Computed values

| Crystal | Symmetry | Method | Result |
|---|---|---|---|
| Zn2SnSiO6 | P21/c | SevenNet-0 (machine-learned potential) | conventional cell volume 198.9 Å³; number of formula units Z 2 |
| K₃Th₄Ir₁₀Si₁₀ | I4/mmm, no. 139 | r2SCAN+rVV10 | unit cell volume 1162 Å³; number of formula units Z 2 |
| SrTlO₆I | P312, no. 149 | r2SCAN-L | cell volume 138.8 Å³; number of formula units Z 1 |
| Sn3Si2 | Imm2 | GFN1-xTB (tight binding) | cell volume 557.0 Å³; number of formula units Z 4 |